Simulation summary

r2SCAN+rVV10 predicts that rhombohedral Ni3Se2(10-11)/tetragonal Ca4Bi2O(001) has a shortest distance across the interface of 2.79 angstrom and an interfacial dipole of 1.05 eV.